Simulation summary

[DFT (r2SCAN)] Ta2Au (I4/mmm): hyperbolic bandwidth = 0.00 eV, ⟨ε2^inter⟩ (800–2500 nm) = 28